| Compound | Space group | Case | Theory | Calculated minimum direct band gap [eV] |
|---|---|---|---|---|
| Sr$_2$BiNbO$_6$ | C2/m | lattice parameters set to Ba$_2$BiNbO$_6$ values | HSE | 3.298 |